Computed values

rocksalt SrS in #225, pressurized to 4 GPa
functional: HSE06@PBE
calculated VBM–CBM gap: 3.3 eV
experiment: SrS (Fm-3m) at ambient pressure: band gap = 4.1 eV (298 K)